Calculated properties

Compound  Symmetry  Method  Remark  Result
Sn2InPd2RhLa3  #38  r2SCAN meta-GGA  -  conventional cell volume (Z = 2) 428.0 Å³
CoPtO2  #166  r2SCAN meta-GGA  -  conventional cell volume (hexagonal axes, Z = 3) 123.3 Å³
IrTiF5  #15  r2SCAN+U  -  conventional cell volume (28 atoms) 387.8 Å³
Mo3InS3  P63/m  r2SCAN meta-GGA  -  conventional cell volume 291.6 Å³; number of atoms in the cell 14
VTiNb2S6O2  #12  r2SCAN meta-GGA  -  conventional cell volume 419.2 Å³; number of atoms in the cell 24
CuCr5  #123  BEEF-vdW  -  conventional cell volume (Z = 1) 70.72 Å³
K3ScCl6  Fm-3m  PET-OMat-S+D3(BJ) (machine-learned potential)  -  conventional cell volume (Z = 4) 1237 Å³
CsBrF2  #194  BEEF-vdW  -  conventional cell volume 270.8 Å³; number of atoms in the cell 8
AlIn3As2Sb2  #38  r2SCAN meta-GGA  -  conventional cell volume 965.8 Å³; number of formula units Z 4
Zn2Hg2CdSe5  #119  PET-OMat-S (machine-learned potential)  -  conventional cell volume (20 atoms) 552.0 Å³
GaPt2YSi  #129  r2SCAN meta-GGA  -  conventional cell volume (Z = 2) 177.2 Å³; volume per atom 17.72 Å³
Li2SiSe3  #44  GGA-PBEsol  -  conventional cell volume 267.4 Å³; number of formula units Z 2; volume per atom 22.29 Å³
Pd4AsN7  #146  GGA-PBEsol  -  conventional cell volume (hexagonal axes, Z = 3) 412.2 Å³; volume per atom 11.45 Å³
LuMg2Cr3S8  R-3m  r2SCAN meta-GGA  -  conventional cell volume (hexagonal axes, 42 atoms) 837.9 Å³
HfTiO4  P2/c  GGA-PBE  -  conventional cell volume 155.2 Å³; number of atoms in the cell 12; volume per atom 12.93 Å³
CrCo3Se4  #215  r2SCAN meta-GGA  -  conventional cell volume (8 atoms) 166.8 Å³
CuCo3V2  #38  SOGGA11  -  conventional cell volume 148.4 Å³; number of formula units Z 2
montroydite (HgO)  Pnma  DFT-LDA  doubtful: it relaxed to a cell whose proportions differ from the given one's by over 8%  conventional cell volume (8 atoms) 114.3 Å³
PbSnCu4S4Se2  #8  PET-MAD-S 1.6 (machine-learned potential)  -  conventional cell volume 517.6 Å³; number of formula units Z 2
Ni4Ru5  #139  r2SCAN meta-GGA  -  conventional cell volume 221.8 Å³; number of atoms in the cell 18; volume per atom 12.32 Å³
AlGaCdSiAs4  #113  r2SCANh  -  conventional cell volume 371.4 Å³; number of formula units Z 2; volume per atom 23.21 Å³
Fe2GeO5  #36  PBE+U  -  conventional cell volume 358.4 Å³; number of formula units Z 4
TiHf3Se8  #1  r2SCAN meta-GGA  -  conventional cell volume 273.3 Å³; number of formula units Z 1; volume per atom 22.78 Å³
TiW2SiC4  #156  r2SCAN meta-GGA  -  conventional cell volume 97.83 Å³; number of atoms in the cell 8